Simulation summary

r²SCAN run on HfCo3BeB (P-6m2, no. 187) finished: unit cell volume = 63.12 Å³, number of atoms in the cell = 6
MS-PBEl run on orthorhombic MgSiN2 (Pna21, no. 33) finished: cell volume V (16 atoms) = 172.4 Å³
LAK run on Ba3Lu2O6 (I4/mmm, no. 139) (remark: doubtful: the cell isn't fully relaxed) finished: unit cell volume = 409.4 Å³, number of atoms in the cell = 22, volume per atom = 18.61 Å³
PBEsol run on GeSb3 (R-3m, no. 166) finished: unit cell volume (hexagonal axes, Z = 6) = 655.3 Å³